Sc3In2N5 in Immm, -1.5% biaxial strain in the (100) plane by DFT (r2SCAN) -> lowest optical phonon at the zone centre (negative if imaginary) 115.8 cm⁻¹, mean electronic relative permittivity 8.501, long-wavelength refractive index (mean over directions) 2.916
Mg2PdGa6 in C2/m by DFT (r2SCAN) -> mean Bader basin volume (Mg) 7.1 Å³, mean Bader basin volume (Pd) 24.7 Å³, mean Bader basin volume (Ga) 19.8 Å³